DFT results

Within HSE06, Sc₂FeAlO₆ (space group C2/m, #12) (remark: doubtful; another spin order may be lower) is found to have a magnetic moment per formula unit of 1.88 μB. ScTiBe₄ (space group P3̄m1, #164) was studied in r2SCAN, where its net moment equals 1.55 μB/formula unit. Ti2Ta3Ni13Te2 (space group P-4m2) was studied in r2SCAN, where its magnetic moment equals 0.00 μB per formula unit. Within r²SCAN+rVV10, CsHgScTe₃ (space group Cmcm, #63) is found to have a M_tot of 0.00 μB per formula unit. Within PBE+U, EuPd₆Si₆ (space group Ibam, #72) (remark: another spin order may be lower) is found to have a net moment of 7.06 μB/formula unit. Within r2SCAN, ThNbC₂ (space group R3̄m, #166) is found to have a net magnetic moment per f.u. of 0.00 Bohr magnetons. Within r2SCAN, Pb₂ZnF₆ (space group P4₂/ncm, #138) is found to have a total magnetic moment per formula unit of 0.00 μB. Within r²SCAN+rVV10, Pr4O4(PO4)Cl (space group Pmn21) (remark: 4f moments left out) is found to have a net magnetic moment of 0.00 μB/formula unit.